DFT results

Within HSE06, sillenite-type Bi12GeO20 (remark: of the electrons alone, at long wavelengths) is found to have a refractive index of 2.29 and a birefringence δ of 0.000. As measured, it has a refractive index of 2.54 (single crystal, at 660 nm).